First-principles data

* α-As2Te3, 300 K: r²SCAN+rVV10 median MFP of heat-carrying phonons 10 nm, κ-weighted median phonon speed 1.4 km/s, median relaxation time of heat-carrying phonons 7.9 ps
* magnesium ruthenium boride (MgRu2B2) (space group No. 127): GGA-PBEsol mean atomic volume 10.5 Å³ per atom
* Ag2GeS3 (space group No. 36), (100) biaxial strain, ε∥ = +2.4%, ε⊥ = 0: GGA-PBEsol (remark: doubtful: the gap is so narrow that the bands may be inverted) directional harmonic mean hole mass ⟨1/mh*⟩⁻¹ 0.870 mₑ
* Cs4NpBr7 (space group C2/m): r²SCAN+rVV10 shifted to the HSE06 gap n∞ 1.66, electronic dielectric constant 2.76, real refractive index (589 nm) 1.69, optical birefringence (λ → ∞) 0.020, Δn at 589 nm 0.025, Abbe number 35
* radium zinc fluoride (Ra2ZnF6) (space group No. 139): HSE06 calculated minimum vertical gap between the valence and conduction bands 7.65 eV, calculated band gap with SOC 7.07 eV, calculated direct band gap with SOC 7.50 eV
* Gd4N2S3 (space group No. 12): r²SCAN calculated minimum vertical gap between the valence and conduction bands 1.67 eV
* calcium copper scandium telluride (CaCuScTe3) (space group No. 11), electrons as charge carriers: r²SCAN + SOC (remark: The undoped crystal's own electrons and holes change the coefficient by 10 μV/K or more up to 10¹⁸ per cm³ at 300 K, up to 10¹⁹ at 600 K and up to 10²⁰ at 900 K, and the second set's often at heavier doping and lower temperature too. Those values hang on the gap, and on giving electrons and holes the same relaxation time. r2SCAN usually makes a gap too narrow. HSE06 gives these bands a gap of 0.70 eV) Seebeck coefficient at 300 K and a carrier concentration of 1e+18 cm⁻³ -456 μV/K, Seebeck coefficient at 300 K and a carrier concentration of 1e+19 cm⁻³ -272 μV/K, Seebeck coefficient at 300 K and a carrier concentration of 1e+20 cm⁻³ -92 μV/K, Seebeck coefficient at 300 K and a carrier concentration of 1e+21 cm⁻³ -22 μV/K
* Mg2GeO4 (space group No. 62), point defect Mg_Ge: HSE06 (1−/2−) CTL above the VBM 2.46 eV, (1−/2−) CTL below the CBM 3.01 eV